r²SCAN+rVV10 gives defect chalcopyrite HgGa2Te4 in I-4 a computed rate of change of the minimum vertical gap with the natural logarithm of volume of -2.16 eV and a bulk modulus −V(∂P/∂V) of 33.9 GPa.